DFT results

r2SCAN+rVV10 shifted to the HSE06 gap predicts that orthorhombic SrTeSe2 (Cmc2_1) has a theoretical absorption onset relative to the band gap of 0.07 eV, an E_onset (direct absorption, α = 10/μm) of 2.09 eV, a coefficient of direct absorption for 589 nm light of 10 per μm and a maximum theoretical PV efficiency for a 0.5-micrometer-thick absorber (direct absorption only) of 28.1 %.

r2SCAN shifted to the HSE06 gap predicts that tetragonal Li2PbGeSe4 (I-42m) has a theoretical absorption onset relative to the band gap of 0.22 eV, an E_onset (direct absorption, α = 10/μm) of 2.75 eV, a coefficient of direct absorption for 589 nm light of 0.00 per μm and a maximum theoretical PV efficiency for a 0.5-micrometer-thick absorber (direct absorption only) of 9.9 %.

r2SCAN shifted to the HSE06 gap gives monoclinic BaAgF5 (C2/c) a theoretical absorption onset relative to the band gap of 1.06 eV, an E_onset (direct absorption, α = 10/μm) of 3.21 eV, a coefficient of direct absorption for 589 nm light of 0.11 per μm and a maximum theoretical PV efficiency for a 0.5-micrometer-thick absorber (direct absorption only) of 5.2 %.

r2SCAN shifted to the HSE06 gap + spin-orbit coupling predicts that rhombohedral SrThN2 (R-3m) has a theoretical absorption onset relative to the band gap of 0.06 eV, an E_onset (direct absorption, α = 10/μm) of 2.64 eV, a coefficient of direct absorption for 589 nm light of 3.7 per μm and a maximum theoretical PV efficiency for a 0.5-micrometer-thick absorber (direct absorption only) of 27.1 %.

r2SCAN shifted to the HSE06 gap predicts that orthorhombic NaLiNH (Pnma) has a theoretical absorption onset relative to the band gap of 0.04 eV, an E_onset (direct absorption, α = 10/μm) of 3.19 eV, a coefficient of direct absorption for 589 nm light of 0.00 per μm and a maximum theoretical PV efficiency for a 0.5-micrometer-thick absorber (direct absorption only) of 16.5 %.

r2SCAN+rVV10 shifted to the HSE06 gap predicts that monoclinic Rb2NpSnTe4 (P2/m) has a theoretical absorption onset relative to the band gap of 0.00 eV, a coefficient of direct absorption for 589 nm light of 8.5 per μm and a maximum theoretical PV efficiency for a 0.5-micrometer-thick absorber (direct absorption only) of 17.1 %.

r2SCAN shifted to the HSE06 gap predicts that monoclinic Cu2HfTeSe2 (C2/m) has a theoretical absorption onset relative to the band gap of 0.27 eV, an E_onset (direct absorption, α = 10/μm) of 1.94 eV, a coefficient of direct absorption for 589 nm light of 13 per μm and a maximum theoretical PV efficiency for a 0.5-micrometer-thick absorber (direct absorption only) of 22.2 %.

r2SCAN+U+rVV10 shifted to the HSE06 gap gives PbFeCl5 (C2/c) a theoretical absorption onset relative to the band gap of 0.06 eV, an E_onset (direct absorption, α = 10/μm) of 3.61 eV, a coefficient of direct absorption for 589 nm light of 2.9 per μm and a maximum theoretical PV efficiency for a 0.5-micrometer-thick absorber (direct absorption only) of 21.5 %.

r2SCAN+rVV10 shifted to the HSE06 gap predicts that rhombohedral Ra2AsBr (R-3m) has a theoretical absorption onset relative to the band gap of 0.09 eV, an E_onset (direct absorption, α = 10/μm) of 2.36 eV, a coefficient of direct absorption for 589 nm light of 6.8 per μm and a maximum theoretical PV efficiency for a 0.5-micrometer-thick absorber (direct absorption only) of 24.2 %.

r2SCAN shifted to the HSE06 gap + spin-orbit coupling gives orthorhombic BaSrAuN (Cmcm) a theoretical absorption onset relative to the band gap of 0.14 eV, an E_onset (direct absorption, α = 10/μm) of 1.06 eV, a coefficient of direct absorption for 589 nm light of 45 per μm and a maximum theoretical PV efficiency for a 0.5-micrometer-thick absorber (direct absorption only) of 0.1 %.

r2SCAN+rVV10 shifted to the HSE06 gap gives rhombohedral Cs2Rb2KCuSb2 (R-3m) a theoretical absorption onset relative to the band gap of 0.56 eV, an E_onset (direct absorption, α = 10/μm) of 2.20 eV, a coefficient of direct absorption for 589 nm light of 1.2 per μm and a maximum theoretical PV efficiency for a 0.5-micrometer-thick absorber (direct absorption only) of 16.3 %.

r2SCAN shifted to the HSE06 gap predicts that Ca3C3Cl2 (Cmcm) has a theoretical absorption onset relative to the band gap of 0.30 eV, a coefficient of direct absorption for 589 nm light of 0.0050 per μm and a maximum theoretical PV efficiency for a 0.5-micrometer-thick absorber (direct absorption only) of 14.1 %.